At the r2SCAN+U level, O'3-sodium nickel dioxide (T/K = 300) shows a median heat-carrier MFP of 19 nm, a median phonon group velocity (heat-carrying modes) of 3.7 km s⁻¹ and a median lifetime of the phonons responsible for heat conduction of 4.6 ps.
At the r2SCAN+SOC level, holes in Sr2CeO4 (space group Pbam) shows a S (600 K, doping 1e+18 cm⁻³) of 768 μV K⁻¹, a S (600 K, doping 1e+19 cm⁻³) of 570 μV K⁻¹, a S (600 K, doping 1e+20 cm⁻³) of 373 μV K⁻¹ and a S (600 K, doping 1e+21 cm⁻³) of 185 μV K⁻¹.
At the r2SCAN+rVV10 level, rhombohedral K4ThPu3Se8 (space group R-3m) shows a N(E_F) including spin-orbit coupling of 0.60 per eV per atom.
According to HSE06, rhombohedral Rb5CuSb2 (space group R-3m) has a calculated minimum direct energy gap of 1.60 eV, a calculated E_gap with SO coupling of 1.31 eV and a calculated smallest direct gap including spin–orbit coupling (SOC) of 1.44 eV.